Calculated properties

Q: What does r2SCAN shifted to the HSE06 gap give for KMnVS3 (Cmcm, no. 63)?
A: The refractive index n along [100] at λ = 589 nm is 2.15, the refractive index along the b axis at 589 nm is 2.44 and the refractive index at 589 nm for light polarized along c is 2.14.

Q: What does r2SCAN+U give for WP4O12 (C2/c, no. 15)?
A: The G is 33.2 GPa, the Young's modulus E is 82.7 GPa, the Poisson's ratio is 0.25, the density is 3.57 g/cm3, the bulk modulus is 39.9 GPa and the universal anisotropy factor AU is 5.5.

Task: estimate the r2SCAN+D3(BJ) result for a neutral vacant H site in HSbS2 (P-1, no. 2) (32 atoms per supercell, pure elements as reference).
Answer: E_form 1.13 eV

Task: estimate the r2SCAN result for IrPd4Al5 (P4/mmm, no. 123).
Answer: Drude plasma frequency 6.16 eV, rms electron group velocity at EF 8.68 ×10⁵ m/s, product of resistivity and mean free path 11.6 ×10⁻¹⁶ Ω m², lowest free-carrier plasma energy 5.97 eV, maximum plasma energy ħω_p 6.25 eV and ρλ product along the best axis 10.9 ×10⁻¹⁶ Ω m²